DFT results

ZrVAl6 (space group P4/mmm); r²SCAN; zirconium electric field gradient (Vzz): -2.23 ×10²¹ V/m²; EFG asymmetry parameter η at the Zr site: 0.00; modulus of the zirconium nuclear quadrupole coupling e²Qq/h: 9.48 MHz; highest pure quadrupole resonance frequency of zirconium: 2.84 MHz; vanadium electric field gradient (Vzz): -4.95 ×10²¹ V/m²; EFG asymmetry parameter η at the V site: 0.00
Co3AuN (space group Pm-3m, no. 221); r²SCAN; total DOS at the Fermi energy calculated with SOC: 0.36 per eV per atom